double perovskite IrCaBa$_{2}$O$_{6}$ | r2SCAN meta-GGA | volume of the unit cell 586.0 Å³ | number of atoms in the cell 40